| Compound | Space group | Theory | Result |
|---|---|---|---|
| SrPd4Au8 | I4/mmm | r²SCAN | principal component of the electric field gradient at the strontium site 2.12 ×10²¹ V/m²; EFG asymmetry parameter η at the Sr site 0.00; magnitude of CQ(Sr) 15.6 MHz; highest zero-field quadrupole resonance frequency of the Sr nuclei 2.61 MHz; principal component of the electric field gradient at the palladium site -4.86 ×10²¹ V/m²; EFG asymmetry parameter η at the Pd site 0.60 |
| Li2InScSe3S | P1 | PET-MAD-S 1.6 (machine-learned potential) | frequency of the lowest Γ-point optical mode (negative values denote imaginary frequencies) 72.93 cm^-1 |
| Ni20Ga3B6 | Fm-3m | r²SCAN | g(EF) 0.44 per eV per atom |
| ordered Hg0.5Cd0.5Te | Pnma | r2SCAN+rVV10 shifted to the HSE06 gap | static index of refraction (electronic only) 2.77; high-frequency dielectric constant ε∞ 7.69; index of refraction n for 589 nm light 3.31; birefringence in the long-wavelength limit 0.370; 589 nm birefringence 0.474; E_onset (direct absorption, α = 1/μm) 1.24 eV |